Calculated properties

r2SCAN run on BaPd4Ga6 (P-6m2) finished: CIE 1976 lightness = 86, a* = -1, CIELAB yellow-blue coordinate b* = 12, chroma (C*ab) = 12